Ti3Mn in Fm-3m was studied in r2SCAN+rVV10, where its G equals 53 GPa and its E equals 133 GPa.
ScTi2Co2 in I4/mmm was studied in r²SCAN, where its G equals 39.9 GPa, its E equals 109 GPa, its Poisson ratio (ν) equals 0.37, its crystal density equals 5.44 g/cm³, its bulk modulus (K) equals 139 GPa and its universal anisotropy index (5G_V/G_R + K_V/K_R − 6) equals 0.55.
Within GLLB-SC, MgGa2GeN4 in I-42m is found to have an effective mass of electrons of 0.22 m_0.
amorphous Al33Si31Hf24Mg12 oxide was studied in r2SCAN+rVV10 (remark: a learned potential made the glass; this method failed its lab check; its conductivities tend to be low), where its Allen-Feldman thermal conductivity at 300 K equals 0.852 W/(m K) and its α(300 K) equals 0.374 mm²/s.
Within r²SCAN, RbRu2O6 in Fd-3m is found to have a net magnetization of 0.00 μ_B/atom.
Y10Sn3Sb3 in P-62m was studied in r²SCAN, where its imaginary part of the dielectric constant due to interband transitions at 0.5 eV equals 38, its imaginary part of the dielectric constant due to interband transitions at 0.75 eV equals 24, its imaginary part of the dielectric constant due to interband transitions at 1 eV equals 14, its imaginary part of the dielectric constant due to interband transitions at 1.25 eV equals 12, its imaginary part of the dielectric constant due to interband transitions at 1.5 eV equals 18 and its imaginary part of the dielectric constant due to interband transitions at 2 eV equals 15.
Within r2SCAN shifted to the HSE06 gap, La4O4Se2S in Amm2 is found to have a computed absorption onset energy minus bandgap of 0.12 eV, a direct absorption edge (α = 10 μm⁻¹) of 2.73 eV, a direct optical absorption coefficient α at λ = 589 nm of 0.00 per μm and an ideal solar cell efficiency η (thickness L = 0.5 μm, direct absorption) of 9.5 %.
Within r2SCAN+D3(BJ)-ATM, an isolated sheet of ThOI2 in R3m (2-layer) is found to have a cleaving energy of 0.21 J/m².
An isolated sheet of InSbS2Se in P21/m (2-layer) was studied in rVV10, where its cleaving energy equals 0.54 J/m².
Within LDA, HfCuRhIn in F-43m is found to have a lowest q = 0 optical phonon frequency ν_opt (minus sign if imaginary) of 111.9 cm^-1.
Si0.92P0.08O2.04 glass was studied in r2SCAN+rVV10 (remark: a learned potential made the glass; this method failed its lab check; its conductivities tend to be low), where its Allen-Feldman thermal conductivity at 300 K equals 0.869 W/(m K) and its α(300 K) equals 0.537 mm²/s.
Within r²SCAN, Sr2CuAu4Sn3 in P-4m2 is found to have a magnitude of e²qQ/h at the Cu site of 15.2 MHz and a highest ν_NQR(Cu) of 7.60 MHz.